With PBEsol, we obtain for InBr$_{3}$ (space group C2/m) a volume of the conventional unit cell (16 atoms) of 521.8 Å³ and a volume per atom of 32.61 Å³.
Calculations on CaTl2Se2O8 (space group R-3m) with MS0 yield a volume of the conventional unit cell (hexagonal axes, Z = 3) of 630.6 Å³.
Calculations on Ir$_{4}$Ni$_{4}$Pd (space group I4/mmm) with HSE06 yield a unit cell volume (Z = 2) of 234.9 Å³.
Calculations on BaS$_{3}$ (space group Aea2) with HSE06 yield a conventional cell volume of 460.8 Å³ and a number of atoms in the cell of 16.
Calculations on Ag$_{2}$PtF$_{6}$ (space group R$\bar{3}$) with r2SCAN+D4 yield a unit cell volume (hexagonal axes, 27 atoms) of 373.9 Å³.
Calculations on TaCo3B2 (space group P6/mmm) with PET-OMat-S (machine-learned potential) yield a volume of the conventional unit cell (6 atoms) of 59.14 Å³.
With r2SCAN+U, we obtain for CaTiO$_{3}$ (space group R$\bar{3}$) a cell volume V (hexagonal axes, Z = 6) of 363.9 Å³.
Calculations on HgFeOF$_{2}$ (space group I4$_{1}$22) with r2SCAN+U yield a volume of the unit cell of 584.4 Å³, a number of atoms in the cell of 40 and a volume per atom of 14.61 Å³.
With r2SCAN, we obtain for GdMgAlO$_{4}$ (space group Pnma) a unit cell volume (Z = 4) of 290.1 Å³.
With PBEsol, we obtain for YGa3Al2 (space group P-3m1) a unit-cell volume of 109.1 Å³ and a number of atoms in the cell of 6.
Calculations on CdMn$_{2}$SnO$_{6}$ (space group R3) with r2SCAN yield a cell volume (hexagonal axes) of 342.0 Å³, a number of atoms in the cell of 30 and a volume per atom of 11.40 Å³.
With r2SCAN, we obtain for MgSn3N4 (space group Pm-3m) a unit cell volume (8 atoms) of 101.9 Å³ and a volume per atom of 12.74 Å³.